Computed values

At the r²SCAN+rVV10 level, the (102) surface of Ag2ZnSnS4 (I-42m) shows a surface IE (semilocal DFT) of 5.88 eV and a depth of the conduction band minimum below the vacuum level in semilocal DFT of 5.13 eV.
At the r²SCAN+rVV10 level, the (11-1) face of AuIrSe4 (P2/m) shows a surface IE (semilocal DFT) of 5.46 eV and a depth of the conduction band minimum below the vacuum level in semilocal DFT of 5.28 eV.
At the DFT (r2SCAN) level, the (010) face of wurtzite-derived GeMgN2 (against: GaN) shows a surface IE (semilocal DFT) of 5.93 eV and a depth of the conduction band minimum below the vacuum level in semilocal DFT of 2.59 eV.
According to r²SCAN+rVV10, the (001) surface of Bi2CrV2WO14 (P-1) has a surface IE (semilocal DFT) of 9.32 eV and a depth of the conduction band minimum below the vacuum level in semilocal DFT of 7.99 eV.